Simulation summary

- orthorhombic TaNb2Sn in Ama2: DFT-r2SCAN interband ε2 (3 eV) 20, interband ε2 (5 eV) 9.8
- orthorhombic EuZrS3 in Pnma: DFT-r2SCAN interband ε2 (0.5 eV) 11, interband ε2 (0.75 eV) 4.2, interband ε2 (1 eV) 4.8, interband ε2 (1.25 eV) 1.9, interband ε2 (1.5 eV) 2.0, interband ε2 (2 eV) 1.8
- orthorhombic Y2CoPtAl4 in Amm2: DFT-r2SCAN interband ε2 (3 eV) 11, interband ε2 (5 eV) 8.1
- hexagonal ScPtP in P-62m: DFT-r2SCAN interband ε2 (0.5 eV) 32, interband ε2 (0.75 eV) 19, interband ε2 (1 eV) 16, interband ε2 (1.25 eV) 28, interband ε2 (1.5 eV) 24, interband ε2 (2 eV) 17
- Ca2In2Bi3 in C2/m: r2SCAN+rVV10 interband ε2 (3 eV) 15, interband ε2 (5 eV) 7.8
- LiWPt6 in P4/mmm: DFT-r2SCAN interband ε2 (3 eV) 24, interband ε2 (5 eV) 6.9
- antifluorite dirhodium phosphide: DFT-r2SCAN interband ε2 (3 eV) 6.8, interband ε2 (5 eV) 13
- tetragonal YbSe2 in P4/nmm: DFT-r2SCAN interband ε2 (0.5 eV) 49, interband ε2 (0.75 eV) 28, interband ε2 (1 eV) 12, interband ε2 (1.25 eV) 7.5, interband ε2 (1.5 eV) 5.1, interband ε2 (2 eV) 2.3
- tetragonal TiPd9Zn2 in P4/mmm: DFT-r2SCAN interband ε2 (0.5 eV) 80, interband ε2 (0.75 eV) 52, interband ε2 (1 eV) 29, interband ε2 (1.25 eV) 28, interband ε2 (1.5 eV) 32, interband ε2 (2 eV) 36
- orthorhombic molybdenum diphosphide in Cmc2_1: DFT-r2SCAN interband ε2 (3 eV) 17, interband ε2 (5 eV) 21
- Tb6Ni2Ga in Immm: DFT-r2SCAN interband ε2 (0.5 eV) 63, interband ε2 (0.75 eV) 51, interband ε2 (1 eV) 39, interband ε2 (1.25 eV) 33, interband ε2 (1.5 eV) 26, interband ε2 (2 eV) 19
- orthorhombic CaLaPt2Zn4 in Amm2: DFT-r2SCAN interband ε2 (3 eV) 10, interband ε2 (5 eV) 5.1
- Sr2ZnBiSb in P21/m: r2SCAN+rVV10 interband ε2 (0.5 eV) 2.4, interband ε2 (0.75 eV) 3.0, interband ε2 (1 eV) 3.7, interband ε2 (1.25 eV) 5.1, interband ε2 (1.5 eV) 5.5, interband ε2 (2 eV) 7.9
- hexagonal Y2TeSe in P6_3/mmc: r2SCAN+rVV10 interband ε2 (0.5 eV) 59, interband ε2 (0.75 eV) 44, interband ε2 (1 eV) 31, interband ε2 (1.25 eV) 16, interband ε2 (1.5 eV) 13, interband ε2 (2 eV) 12
- trigonal zirconium monochloride in P-3m1: r2SCAN+rVV10 interband ε2 (3 eV) 4.8, interband ε2 (5 eV) 6.5
- orthorhombic SrPd2Zn3 in Cmcm: DFT-r2SCAN interband ε2 (0.5 eV) 112, interband ε2 (0.75 eV) 52, interband ε2 (1 eV) 34, interband ε2 (1.25 eV) 25, interband ε2 (1.5 eV) 19, interband ε2 (2 eV) 11